Simulation summary

compound	space group	system	method	remark	result	measured
IrScY2O6	P21/c, No. 14	-	r²SCAN	-	formation energy -3.06 eV atom⁻¹	-
Ti3Al	P63/mmc	-	r²SCAN	-	αV/3 at 100 K 3.9 ×10⁻⁶ K⁻¹; αV/3 at 200 K 7.2 ×10⁻⁶ K⁻¹; αV/3 at 300 K 8.3 ×10⁻⁶ K⁻¹; αV/3 at 400 K 8.7 ×10⁻⁶ K⁻¹; αV/3 at 500 K 9.0 ×10⁻⁶ K⁻¹; αV/3 at 700 K 9.3 ×10⁻⁶ K⁻¹	linear thermal expansion coefficient 12 10⁻⁶/K (296 to 1273 K)
Mn4La2Ba2O11	Cmmm, No. 65	-	r²SCAN+U	-	net magnetization 0.00 μ_B/atom	-
Mg8Ca3Ba	R3m, No. 160	-	r²SCAN	-	Ba 5d partial density of states at the Fermi level per eV per Ba atom 1.50; Ca 3d partial density of states at the Fermi level per eV per Ca atom 0.85	-
Na3NdTm2Te6	C2/m	-	r²SCAN+rVV10 shifted to the HSE06 gap	-	long-wavelength index of refraction 2.62; ε∞ 6.86; index of refraction n for 589 nm light 2.95; long-wavelength refractive-index anisotropy 0.177; birefringence at a wavelength of 589 nm 0.322; direct absorption onset at α = 1 μm⁻¹ 2.83 eV	-
stannite CdCu2GeSe4	I-42m, No. 121	substitutional nitrogen on the selenium site (N_Se), Δμ at the growth limit of lowest defect ΔHf	r²SCAN with HSE06 band edges	-	defect formation energy at the valence band maximum (q = 0) 3.14 eV; defect formation energy at the valence band maximum (q = -1) 3.19 eV	-
Li2PuO4	Pnma	-	r²SCAN	-	electron effective mass 5.00 m₀	-
Zn2AgCs2F7	I4/mmm, No. 139	-	r²SCAN	-	calculated smallest valence-to-conduction band separation at the same k-point 3.60 eV	-
AgSeO3	P21/m, No. 11	-	PBEsol	doubtful	formation energy -0.48 eV atom⁻¹	-
K2NaPuCl6	P21/c	-	HSE06	-	calculated smallest valence-to-conduction band separation at the same k-point 3.76 eV	-
Fd-3m HfMo2(110) on C2/m Zn2V2O7(021)	-	-	r²SCAN+rVV10 with HSE06 band edges	this method failed a lab check: a barrier's change between two metals on one substrate	Ec − EF at the interface 0.35 eV; EF − Ev at the interface 3.10 eV	-
ZnAl2SnN4	P-42m	temperature: 300, grain: 20	HSE06	-	lattice thermal cond. κ_latt ∥ c (T = 300 K, HSE06, Boltzmann eq.) 63.70 W m⁻¹ K⁻¹	-
Tl2OsCl4F2	C2/m	-	r²SCAN+rVV10	-	hull distance 9 meV per atom; cohesive energy 3.60 eV atom⁻¹; crystallographic density Dx 6.38 g/cm³; DFT+SOC formation energy -1.300 eV atom⁻¹	-
beta-As2Te3	-	tellurium vacancy (V_Te), 6c site (0, 0, 0.22), most favorable growth conditions for this defect	r²SCAN+rVV10 with HSE06 band edges	further charges may be stable	defect formation energy at the valence band maximum (q = +2) 0.21 eV; defect formation energy at the valence band maximum (q = 0) 0.80 eV	-
Bi2CuSe4O12	P21/c, No. 14	-	r²SCAN	-	hole band mass in a direction inclined at 3° to [001] 4.1 m₀; b-axis hole mass mh,b 5.7 m₀; hole effective mass at 3° from the normal to the bc plane 41 m₀	-
AuTi6C4	Cmcm, No. 63	-	r²SCAN	-	volume-normalized absorption cross section of a small nanosphere in water (400–700 nm) 13 μm²/μm³; volume-normalized absorption cross section of a small nanosphere in water (700–1350 nm) 6.5 μm²/μm³	-